Calculated properties

Ba3ScSb3 (barium scandium antimonide) (Cmce)
functional: r2SCAN+rVV10
volume of the conventional unit cell (56 atoms): 2268 Å³

KZnScCl6 (potassium zinc scandium chloride) (C2)
functional: DFT (PBEsol)
volume of the conventional unit cell (18 atoms): 487.4 Å³

CdHgSSe (R3m)
functional: Stillinger-Weber (force field)
volume of the conventional unit cell (hexagonal axes): 316.4 Å³
number of atoms in the cell: 12

CsKPb2Br6 (cesium potassium lead bromide) (Amm2)
functional: PET-MAD-S 1.6 (machine-learned potential)
volume of the conventional unit cell: 738.4 Å³
number of formula units Z: 2

lithium oxide (Fm-3m)
functional: PET-OMat (a learned potential that was trained on PBE), at its own relaxed structure and not DFT's
volume of the conventional unit cell: 99.12 Å³
number of atoms in the cell: 12

BeHg3S2Te2 (R3m)
functional: DFT (PBEsol)
volume of the conventional unit cell (hexagonal axes, 24 atoms): 637.4 Å³
volume per atom: 26.56 Å³

intermetallic LaCoIn2Bi (P4/mmm)
functional: DFT (r2SCAN)
volume of the conventional unit cell: 128.2 Å³
number of formula units Z: 1

wurtzite tin carbide (P63mc)
functional: MACE-MPA-0 (machine-learned potential)
volume of the conventional unit cell: 65.23 Å³
number of formula units Z: 2

intermetallic Zr3Mn2Ga6 (Pmmn)
functional: DFT (r2SCAN)
volume of the conventional unit cell: 373.8 Å³
number of atoms in the cell: 22

NiPtS2 (nickel platinum sulfide) (I4122)
functional: DFT (r2SCAN)
volume of the conventional unit cell (Z = 4): 276.3 Å³

Cd3SnZnTe5 (cadmium tin zinc telluride) (R3m)
functional: PET-OMat-S (machine-learned potential)
volume of the conventional unit cell (hexagonal axes): 857.4 Å³
number of formula units Z: 3
volume per atom: 28.58 Å³

K2CuIrH6 (potassium copper iridium hydride) (P-3m1)
functional: hybrid DFT (HSE06)
volume of the conventional unit cell: 142.1 Å³
number of atoms in the cell: 10